compound & space group & functional & remark & result \\
\hline
Pb2S3 & R-3 & r2SCAN+rVV10 & - & volume of the unit cell (hexagonal axes) 805.1 Å³; number of formula units Z 6; volume per atom 26.84 Å³ \\
Mn4Ni5Cu6Al & P4/mmm & DFT-r2SCAN & - & conventional cell volume 189.6 Å³; number of formula units Z 1 \\
tetragonal W5Mo & P4/mmm, #123 & PET-MAD-S 1.6 (machine-learned potential) & - & conventional cell volume (6 atoms) 95.50 Å³ \\
rhombohedral GaAlO3 & R-3, #148 & DFT-r2SCAN & - & cell volume V (hexagonal axes) 271.8 Å³; number of formula units Z 6 \\
c-boron nitride & - & DFT-r2SCAN & - & unit-cell volume (Z = 4) 47.17 Å³ \\
monoclinic RbAg7Co2O6 & C2/m, #12 & PBE+U & - & cell volume V (32 atoms) 518.1 Å³; volume per atom 16.19 Å³ \\
tetragonal CrPt4Zn & P4/mmm, #123 & PET-OMat-S (machine-learned potential) & not the ground state & volume of the conventional unit cell 87.48 Å³; number of formula units Z 1 \\
hexagonal lead sulfide & P6_3/mmc, #194 & DFT-PBEsol & - & volume of the unit cell (Z = 2) 104.2 Å³; volume per atom 26.06 Å³ \\
tetragonal Li2ZnGeTe4 & I-42m, #121 & DFT-HSE06 & - & cell volume V 472.1 Å³; number of atoms in the cell 16 \\
tetragonal Ti4Nb3In & P4/mmm, #123 & DFT-r2SCAN & - & unit-cell volume (8 atoms) 142.8 Å³; volume per atom 17.85 Å³ \\
monoclinic MgHg2S3 & Cc, #9 & DFT-PBEsol & doubtful: it relaxed to a cell whose proportions differ from the given one's by over 8% & volume of the unit cell (24 atoms) 584.0 Å³ \\
orthorhombic Nb7MoN8 & Pmm2, #25 & PET-OMat-S (machine-learned potential) & - & volume of the unit cell 172.9 Å³; number of atoms in the cell 16 \\
tetragonal Sr4BaS5 & I4/m, #87 & DFT-PBEsol & - & unit cell volume 556.6 Å³; number of formula units Z 2; volume per atom 27.83 Å³ \\
monoclinic scandium disilicate & P2_1/c, #14 & SevenNet-0 (machine-learned potential) & - & unit-cell volume 257.9 Å³; number of atoms in the cell 22 \\
Co2Al3 & P-3m1 & PET-OMat-S (machine-learned potential) & - & unit cell volume 68.32 Å³; number of formula units Z 1 \\
cubic indium monotelluride & Fm-3m, #225 & r2SCAN+rVV10 & - & volume of the conventional unit cell 237.2 Å³; number of atoms in the cell 8 \\